Computed values

| formula | space group | method | result |
|---|---|---|---|
| AuIrV6 | No. 200 | r2SCAN | d(log moment)/d(log volume) 12.4; bulk modulus 198 GPa |
| GaCu6Pd | No. 187 | r2SCAN | DOS at the Fermi level 0.28 per eV per atom |
| ZrGeO4 | No. 65 | MACE-MPA-0 (machine-learned potential) | frequency of the lowest Γ-point optical mode (negative values denote imaginary frequencies) 134.6 cm^-1 |
| Cu2PuBr8 | C2/m | r²SCAN+rVV10 | monolayer electron affinity 6.19 eV; net magnetic moment of the monolayer 4 μB per formula unit; layer thickness between outermost atomic planes 3.95 Å; bulk interlayer spacing 5.17 Å; distance of closest approach between atoms of different layers 3.79 Å |